{"compound": "tetragonal AlGaAs2(112) [zincblende (110)] covered by half-Heusler HoAuSn(110)", "method": "r2SCAN+rVV10", "work of separation [J/m²]": 1.48, "shortest distance across [Å]": 2.57, "interface dipole [eV]": -0.514}
{"compound": "Pbca PdSe2(001) on F-43m GaSb(110)", "method": "r2SCAN+rVV10", "work of separation [J/m²]": 0.28, "shortest distance across [Å]": 2.67, "interface dipole [eV]": 0.37}